Computed values

According to MS-B86bl, calcium dibromide in Fm-3m has a volume of the unit cell (Z = 4) of 382.0 Å³.